Computed values

Calculations on Rh5PdAl4 in P4/mmm, tetragonal with r2SCAN yield a Rh 4d projected DOS at the Fermi level (states/eV per Rh atom) of 0.62, a Pd 4d projected DOS at the Fermi level (states/eV per Pd atom) of 1.03 and an Al 3p projected DOS at the Fermi level (states/eV per Al atom) of 0.092.